DFT results

compound & space group & functional & result \\
\hline
CaF2 & P42/mnm & DFT (r2SCAN) & mean Bader charge on calcium atoms 1.69 e; mean Bader charge on fluorine atoms -0.84 e \\
PdPt2Ge4 & No. 12 & DFT (r2SCAN) & mean Bader charge on palladium atoms -0.39 e; mean Bader charge on platinum atoms -0.78 e; mean Bader charge on germanium atoms 0.49 e \\
tetragonal TmAgTe2 & - & r2SCAN+rVV10 & mean Bader charge on silver atoms 0.12 e; mean Bader charge on thulium atoms 1.79 e; mean Bader charge on tellurium atoms -0.96 e \\
Sr3Pd8Zn & R3m & DFT (r2SCAN) & mean Bader charge on strontium atoms 1.35 e; mean Bader charge on palladium atoms -0.53 e; mean Bader charge on zinc atoms 0.21 e \\
MgMn2WO6 & No. 14 & r2SCAN+U & mean Bader charge on magnesium atoms 1.77 e; mean Bader charge on manganese atoms 1.55 e; mean Bader charge on tungsten atoms 3.21 e; mean Bader charge on oxygen atoms -1.35 e \\
Cu8Ga & No. 139 & DFT (r2SCAN) & mean Bader charge on copper atoms -0.03 e; mean Bader charge on gallium atoms 0.26 e \\
NbNi2Pt8 & No. 12 & DFT (r2SCAN) & mean Bader charge on niobium atoms 1.75 e; mean Bader charge on nickel atoms 0.48 e; mean Bader charge on platinum atoms -0.34 e \\
AgAu6Zn2 & C2/m & DFT (r2SCAN) & mean Bader charge on silver atoms 0.17 e; mean Bader charge on gold atoms -0.25 e; mean Bader charge on zinc atoms 0.67 e \\
TlCrTeO6 & No. 163 & DFT (r2SCAN) & mean Bader charge on thallium atoms 1.76 e; mean Bader charge on chromium atoms 1.89 e; mean Bader charge on tellurium atoms 3.41 e; mean Bader charge on oxygen atoms -1.18 e \\
AgHf4S8 & No. 166 & DFT (r2SCAN) & mean Bader charge on silver atoms 0.58 e; mean Bader charge on hafnium atoms 2.19 e; mean Bader charge on sulfur atoms -1.16 e \\
Rh3Zn2 & P4/mmm & DFT (r2SCAN) & mean Bader charge on rhodium atoms -0.31 e; mean Bader charge on zinc atoms 0.46 e \\
CdSeO4·H2O & No. 14 & DFT (r2SCAN) & mean Bader charge on cadmium atoms 1.45 e; mean Bader charge on hydrogen atoms 0.65 e; mean Bader charge on selenium atoms 2.97 e; mean Bader charge on oxygen atoms -1.14 e \\